When K2NaBiBr6 in P21/c is calculated with r2SCAN+rVV10, the average net Bader charge per K atom is 0.86 e, the average net Bader charge per Na atom is 0.87 e, the average net Bader charge per Bi atom is 1.54 e and the average net Bader charge per Br atom is -0.69 e.
We ran r2SCAN+rVV10 on PdPt3In2Te6 in P-3m1 and found that its occupation n_5p per In atom is 1.6, its occupation n_5s per Te atom is 1.8, its DOS-weighted average of E − E_F over occupied Te 5s states is -12.01 eV, its occupation n_5p per Te atom is 4.1 and its DOS-weighted average of E − E_F over occupied Te 5p states is -3.82 eV.
When UFe4Si4 in I4/m ((001) biaxial strain, ε = +1.2%) is calculated with PBEsol (remark: not the ground state), the calculated energy gap is 0.00 eV.
In the lab, Cu2ZnSnSe4 (I-42m) shows a = 5.681, c = 11.34 Å (stannite, 300 K). We ran rev-vdW-DF2 on stannite-type Cu2ZnSnSe4 and found that its cell length a is 5.727 Å and its unit cell dimension c is 11.465 Å.
We ran r2SCAN on Lu3CuO6 in P-1 (at 300 kelvin) and found that its median phonon mean free path for heat conduction is 82 nm, its thermal-conductivity-weighted median phonon group velocity is 2.7 km s⁻¹ and its κ-weighted median phonon relaxation time is 31 ps.
We ran r2SCAN on SrMg2Ga2N4 in Cm and found that its mean LO phonon frequency ω_LO is 56 meV.
When Ca2ScInO in P4/mmm is calculated with r2SCAN, the orbital-resolved DOS at E_F for Ca 3d (eV⁻¹ per Ca atom) is 0.11, the orbital-resolved DOS at E_F for Sc 3d (eV⁻¹ per Sc atom) is 0.32, the orbital-resolved DOS at E_F for In 5s (eV⁻¹ per In atom) is 0.003, the orbital-resolved DOS at E_F for In 5p (eV⁻¹ per In atom) is 0.090 and the orbital-resolved DOS at E_F for O 2p (eV⁻¹ per O atom) is 0.001.
When Co3Al in Pm-3m is calculated with HSE06, the calculated energy gap is 0.00 eV.
We ran r2SCAN on Sc4AuZn3 in P4/mmm and found that its orbital-resolved DOS at E_F for Sc 3d (eV⁻¹ per Sc atom) is 1.04, its orbital-resolved DOS at E_F for Au 5d (eV⁻¹ per Au atom) is 0.076 and its orbital-resolved DOS at E_F for Zn 3d (eV⁻¹ per Zn atom) is 0.020.
When Ba(VO)2(PO4)2 in P21/c is calculated with HSE06, the largest magnitude of the magnetisation integrated over one V-centred atomic sphere is 0.72 μ_B.
When the (01-13) surface of LiCdZnTe3 in P-3m1 is calculated with r2SCAN+rVV10, the specific surface energy is 0.48 J/m^2.
When Mg3Cd2ZnSe6 in P3m1 is calculated with r2SCAN, the cell length a is 4.219 Å and the unit cell dimension c is 20.67 Å.
We ran SCAN+rVV10 on C3GeSi6 in R3m (remark: doubtful: it includes the strain energy of another functional's geometry) and found that its formation energy is 0.31 eV/atom.
We ran r2SCAN on Sc3Ni4Sn2 in P-3m1 and found that its G is 46.1 GPa, its Young's modulus E is 122 GPa, its Poisson ratio is 0.33, its ρ_calc is 7.12 g/cc, its bulk modulus of elasticity is 118 GPa and its universal anisotropy is 0.88.
We ran r2SCAN on Ca2Ir2Zn3 in C2/m and found that its main component V_zz of the EFG tensor at Ca is -3.99 ×10²¹ V/m², its EFG asymmetry parameter η at the Ca site is 0.60, its abs(C_Q) for Ca is 3.94 MHz and its highest ν_NQR(Ca) is 0.811 MHz.
When Fr2Cd2S3 in C2/m is calculated with HSE06, the calculated energy gap is 2.24 eV.